Calculated properties

According to SevenNet-l3i5 (machine-learned potential), AcLaTl2Se4 in P2/m has a unit-cell volume (Z = 1) of 272.3 Å³.

At the r2SCAN+U level, FeMoO(PO4) in P4_122, No. 91 shows a unit cell volume (32 atoms) of 385.9 Å³.

According to SevenNet-0 (machine-learned potential), GdAuOS in Cmme has a conventional cell volume of 291.2 Å³ and a number of atoms in the cell of 16.

According to r2SCAN meta-GGA, Mn3Pd6Pb in C2/m, No. 12 has a cell volume (Z = 4) of 628.0 Å³.

According to r2SCAN meta-GGA, HfVO4 in P2_12_12, No. 18 has a conventional cell volume of 131.5 Å³ and a number of atoms in the cell of 12.

At the r2SCAN+U level, Fr5Co2O7 in Cmm2 shows a conventional cell volume of 783.2 Å³, a number of formula units Z of 2 and a volume per atom of 27.97 Å³.

According to HISS, LaCuO2 in P63/mmc has a volume of the unit cell (Z = 2) of 144.2 Å³.

At the r2SCAN+rVV10 level, RbKGe2Br6 in C2/c, No. 15 shows a unit cell volume (40 atoms) of 1510 Å³.

According to r2SCAN meta-GGA, ThAuAl2 in Cmcm, No. 63 has a unit cell volume of 342.2 Å³ and a number of atoms in the cell of 16.

According to r2SCAN meta-GGA, CaLaYCu6 in P6/mmm, No. 191 has a cell volume V (18 atoms) of 348.3 Å³ and a volume per atom of 19.35 Å³.

At the rev-vdW-DF2 level, ZrSnS4 in P-3m1, No. 164 shows a unit-cell volume (6 atoms) of 135.8 Å³ and a volume per atom of 22.64 Å³.

According to r2SCAN+D4, LiCd2BrCl4 in Cm, No. 8 has a unit cell volume (16 atoms) of 385.3 Å³.

At the rVV10 level, Hf4Se7S in Pm, No. 6 shows a unit cell volume of 308.9 Å³, a number of formula units Z of 1 and a volume per atom of 25.74 Å³.

At the DFT-LDA level, YLuB4C4 in P4/m, No. 83 shows a unit-cell volume (Z = 1) of 94.64 Å³.

At the EAM (force field) level, TiTa7 in P4/mmm, No. 123 shows a conventional cell volume of 143.7 Å³ and a number of atoms in the cell of 8.

According to DFT (PBEsol), CuCd2AlTe4 in I-42m, No. 121 has a unit cell volume (Z = 2) of 486.3 Å³.

According to r2SCAN meta-GGA, La4SbTe3 in Cmmm has a unit cell volume (Z = 2) of 552.4 Å³.

According to DFT (PBEsol), Ga3PAsSb in Cm, No. 8 has a cell volume V (12 atoms) of 282.3 Å³.

At the DFT-LDA level, NaAgSc2Te4 in P4/mmm, No. 123 shows a unit-cell volume of 199.0 Å³ and a number of atoms in the cell of 8.

At the HSE06 hybrid DFT level, BaPbSr2Hf2S8 in Amm2, No. 38 shows a volume of the unit cell (Z = 2) of 735.6 Å³.

At the r2SCAN meta-GGA level, Hg3TiMoO2F8 in Pc, No. 7 shows a unit cell volume (30 atoms) of 520.2 Å³.

According to Stillinger-Weber (force field), Zn5S2Se2Te in I-4m2 has a conventional cell volume of 457.3 Å³ and a number of formula units Z of 2.

At the MACE-MPA-0 (machine-learned potential) level, SnSi3 in R3m, No. 160 shows a unit cell volume (hexagonal axes) of 287.6 Å³, a number of formula units Z of 3 and a volume per atom of 23.97 Å³.

According to HSE06 hybrid DFT, ordered In0.8Ga0.2As in I-4m2, No. 119 has a cell volume V of 546.7 Å³ and a number of atoms in the cell of 20.

At the PET-OMAD-S (machine-learned potential) level, Sn2GeS3 in P-3m1 shows a conventional cell volume of 132.0 Å³ and a number of formula units Z of 1.

At the DFT (PBEsol) level, Co4HfZrSi4 in Cmmm shows a unit cell volume of 261.2 Å³ and a number of formula units Z of 2.

According to AM05, BaRu2C2 in I4/mmm has a unit cell volume (10 atoms) of 160.5 Å³ and a volume per atom of 16.05 Å³.

According to BEEF-vdW, Pr2Te4O11 in C2/c, No. 15 has a unit cell volume of 1125 Å³ and a number of formula units Z of 4.

At the AM05 level, C11b WSi2 shows a unit cell volume of 79.65 Å³ and a number of formula units Z of 2.

At the r2SCAN+rVV10 level, PdAgSb6 in C2/m shows a volume of the conventional unit cell of 889.0 Å³ and a number of atoms in the cell of 32.

According to r2SCAN+rVV10, K4TiS4 in P4_2/nmc, No. 137 has a unit cell volume (Z = 2) of 523.4 Å³.

According to HSEsol, MgCd3Te4 in I-42m, No. 121 has a unit cell volume of 541.0 Å³ and a number of formula units Z of 2.